1. HgRb2Se (Fm-3m, cubic): r2SCAN conventional cell volume 565.0 Å³, number of formula units Z 4
2. SnO (Pca21, orthorhombic): optB86b-vdW unit cell volume 153.7 Å³, number of formula units Z 4, volume per atom 19.21 Å³
3. SnSiO4 (P2): MACE-MPA-0 (machine-learned potential) unit cell volume 286.0 Å³, number of atoms in the cell 18
4. TiHfO4 (F-43m, cubic): PBE conventional cell volume 658.5 Å³, number of atoms in the cell 24
5. Hg3K2Si2S8 (C2, monoclinic): PBEsol conventional cell volume 751.2 Å³, number of atoms in the cell 30
6. GaIn3Te4 (I-42m, tetragonal): PBE cell volume V 532.4 Å³, number of formula units Z 2
7. ZrTi3C4 (Pmmm): HSEsol volume of the conventional unit cell 84.51 Å³, number of atoms in the cell 8
8. Mo2Ir5Pt (Amm2): r2SCAN cell volume 233.3 Å³, number of formula units Z 2
9. BiTi2LaO6 (Pmm2, orthorhombic): PBEsol volume of the unit cell (10 atoms) 137.3 Å³, volume per atom 13.73 Å³
10. Mo3WO8 (R-3, rhombohedral): MACE-MPA-0 (machine-learned potential) volume of the unit cell (hexagonal axes) 414.2 Å³, number of formula units Z 3
11. TaHfN (P3m1, trigonal): r2SCAN cell volume V (Z = 1) 42.78 Å³
12. AuRuMn2Sb2 (P-4m2, tetragonal): r2SCAN unit cell volume (6 atoms) 121.5 Å³, volume per atom 20.24 Å³
13. C-type Y2O3: SevenNet-l3i5 (machine-learned potential) cell volume (Z = 16) 1226 Å³
14. Y2Hf2CuTe2 (I4/mmm): r2SCAN volume of the conventional unit cell 661.6 Å³, number of atoms in the cell 28, volume per atom 23.63 Å³
15. Ru2Nb (P63/mmc, hexagonal): r2SCAN volume of the conventional unit cell 89.61 Å³, number of atoms in the cell 6
16. LiSi2N3 (Cmc21, orthorhombic): PBE+D3(BJ) conventional cell volume (24 atoms) 231.2 Å³, volume per atom 9.631 Å³
17. Ti2IrAl5 (C2/m): HSE06 unit cell volume 244.4 Å³, number of atoms in the cell 16, volume per atom 15.28 Å³
18. TlCl (Fm-3m, cubic): LDA unit cell volume (8 atoms) 241.2 Å³
19. Cd2MgSTe2 (C2, monoclinic): LDA (remark: doubtful) unit cell volume 321.2 Å³, number of atoms in the cell 12
20. Bi2S2ICl (Pmn21, orthorhombic): PBE+D3(BJ) volume of the unit cell 330.1 Å³, number of atoms in the cell 12
21. InKRbSb (P-6m2, hexagonal): SevenNet-l3i5 (machine-learned potential) conventional cell volume (Z = 2) 322.4 Å³
22. Sc10As3P3 (P-62m, hexagonal): r2SCAN volume of the unit cell (16 atoms) 298.7 Å³
23. HfCrRbF7 (C2/m, monoclinic): r²SCAN+U volume of the conventional unit cell 599.2 Å³, number of formula units Z 4
24. CdInAlO4 (R3m): PBEsol volume of the unit cell (hexagonal axes, 21 atoms) 257.8 Å³
25. Al4CdO7 (C2/c, monoclinic): HSE06 unit cell volume 584.6 Å³, number of formula units Z 4, volume per atom 12.18 Å³
26. L21 AlCu2Mn: MACE-MPA-0 (machine-learned potential) unit cell volume 210.0 Å³, number of formula units Z 4, volume per atom 13.12 Å³
27. TiW2NiGe8 (Pm): PET-OMat-S (machine-learned potential) unit cell volume 195.7 Å³, number of atoms in the cell 12
28. Ir2NiCo9 (P-62m, hexagonal): HSE06 (remark: doubtful: the run may have ended in a false, metastable or unconverged electronic or spin state) unit-cell volume 148.0 Å³, number of atoms in the cell 12, volume per atom 12.33 Å³
29. K4SeS4 (P-43m): PBE volume of the conventional unit cell 283.1 Å³, number of atoms in the cell 9
30. Cu4Fe2SeS3 (Cm, monoclinic): PET-OMat-S (machine-learned potential) volume of the conventional unit cell 281.4 Å³, number of formula units Z 2
31. 18R-ZnS (R3m): PBEsol volume of the unit cell (hexagonal axes) 690.4 Å³, number of formula units Z 18
32. IrCs2Cl2Br4 (I4/mmm, tetragonal): SevenNet-0 (machine-learned potential) cell volume V 644.3 Å³, number of formula units Z 2, volume per atom 35.80 Å³